[DFT-r2SCAN] Rb2TlGaF6 (Fm-3m): distance to the next valence band = 1.99 eV
[DFT-r2SCAN] Ac2Sn2O7 (Fd-3m): distance to the next valence band = 0.00 eV
[r2SCAN+rVV10] K2SiSe3 (C2/m, No. 12): distance to the next valence band = 0.08 eV
[r2SCAN+rVV10] TlAuBr2 (C2/m): distance to the next valence band = 0.38 eV
[r2SCAN+rVV10] TcPbO4Cl (C2/m, No. 12): distance to the next valence band = 0.27 eV
[r2SCAN+rVV10] TlNaCl4 (I41/a, No. 88): distance to the next valence band = 0.00 eV
[r2SCAN+rVV10] Na4BeCl6 (Cc): distance to the next valence band = 0.00 eV
[r2SCAN+rVV10] HfK2S3 (Cmcm, No. 63): distance to the next valence band = 0.20 eV